formula & method & a-axis thermal pressure coefficient at 300 K [MPa/K] & thermal pressure coefficient along the b axis at 300 K [MPa/K] & temperature derivative of thermal pressure in the c direction at 300 K [MPa/K] \\
\hline
YAB (YAl$_3$(BO$_3$)$_4$) & r²SCAN & 1.8 & 1.8 & 2.9 \\